formula & symmetry & theory & result \\
\hline
SnZnSeTe & #160 & LDA & volume of the conventional unit cell (hexagonal axes) 300.5 Å³; number of formula units Z 3 \\
AuBi2Sb & R-3m & r2SCAN & unit cell volume (hexagonal axes, 12 atoms) 341.9 Å³ \\
MoSTe & P-3m1 & PET-MAD-S 1.6+D3(BJ) (machine-learned potential) & conventional cell volume 129.4 Å³; number of atoms in the cell 6; volume per atom 21.57 Å³ \\
MoWS2Se2 & Cm & r2SCAN+rVV10 & unit-cell volume 232.8 Å³; number of formula units Z 2 \\
K2MgC2O6 & #166 & optB88-vdW & cell volume (hexagonal axes) 397.7 Å³; number of atoms in the cell 33 \\
intermetallic Ta2Mn3Ni & #166 & HSE12 & unit cell volume (hexagonal axes, Z = 3) 230.1 Å³; volume per atom 12.79 Å³ \\
Fe2SiSe4 & P-42m & r2SCAN & conventional cell volume (7 atoms) 164.0 Å³ \\
rubidium cesium scandium fluoride Rb2CsScF6 & #87 & SevenNet-l3i5 (machine-learned potential) & volume of the conventional unit cell 432.3 Å³; number of formula units Z 2; volume per atom 21.62 Å³ \\
strontium palladium selenide Sr2PdSe & #166 & r2SCAN & cell volume (hexagonal axes, 12 atoms) 365.0 Å³ \\
inverse spinel Zn2SnO4 & #74 & r2SCANh & cell volume 321.7 Å³; number of atoms in the cell 28 \\
W3GeSi5 & #8 & AM05 & unit-cell volume (Z = 2) 243.4 Å³; volume per atom 13.52 Å³ \\
γ-TiCu & #129 & PBEsol+D3(BJ)-ATM & volume of the conventional unit cell 53.32 Å³; number of formula units Z 2 \\
Cu2BrCl3 & Pm & r2SCAN+D3(BJ) & cell volume 133.3 Å³; number of formula units Z 1 \\
Y3PtPd2Sn3 & P-62m & PET-MAD-S 1.6 (machine-learned potential) & conventional cell volume 195.8 Å³; number of formula units Z 1 \\
TiSn3SSe7 & #156 & HSE06+D3 & unit cell volume 302.5 Å³; number of atoms in the cell 12 \\
lanthanum lead tantalum oxide LaPb2TaO6 & #38 & SevenNet-l3i5 (machine-learned potential) & cell volume 373.1 Å³; number of formula units Z 2; volume per atom 18.65 Å³ \\
Ag6(TeO6)(O2) & R-3 & r2SCAN & cell volume V (hexagonal axes, Z = 3) 625.1 Å³ \\
Al4B4N4As3P & #187 & PBE+D3(BJ) & unit cell volume (Z = 1) 235.1 Å³; volume per atom 14.70 Å³ \\
AgCuZnAlS4 & #82 & r2SCAN+rVV10 & volume of the unit cell 313.1 Å³; number of atoms in the cell 16 \\
MnZnO3 & R32 & PET-OMat-S (machine-learned potential) & cell volume (hexagonal axes, 30 atoms) 306.1 Å³; volume per atom 10.21 Å³ \\
orthorhombic PdGe & - & optB88-vdW & unit cell volume (8 atoms) 135.8 Å³; volume per atom 16.98 Å³ \\
tungsten molybdenum oxide W3MoO12 & #107 & r2SCAN & unit cell volume 449.3 Å³; number of formula units Z 2 \\
yttrium oxide YO2 & #225 & r2SCAN & unit cell volume 158.2 Å³; number of formula units Z 4 \\
NaBrO3 & #198 & RPBE & cell volume (20 atoms) 351.8 Å³ \\
intermetallic Rh5Pt7 & #2 & r2SCAN & unit-cell volume 176.6 Å³; number of atoms in the cell 12 \\
gallium aluminum nitride GaAl3N4 & #8 & r2SCAN+rVV10 & cell volume 169.8 Å³; number of formula units Z 2 \\
rock salt SnS & #225 & rSCAN & volume of the conventional unit cell (Z = 4) 195.0 Å³; volume per atom 24.37 Å³ \\
sodium lithium tantalum oxide NaLiTa2O6 & #146 & WC & unit cell volume (hexagonal axes, 30 atoms) 359.5 Å³ \\
Cs2AgLuCl6 & Fm-3m & r2SCAN+rVV10 & conventional cell volume (Z = 4) 1169 Å³; volume per atom 29.22 Å³ \\
wurtzite InN & #186 & PBE & volume of the conventional unit cell 65.16 Å³; number of atoms in the cell 4 \\
calcium zirconium oxide Ca4Zr3O10 & #139 & SevenNet-0 (machine-learned potential) & conventional cell volume (Z = 2) 495.8 Å³ \\
Mo3CP2 & #155 & LDA & volume of the conventional unit cell (hexagonal axes, Z = 3) 227.6 Å³; volume per atom 12.64 Å³ \\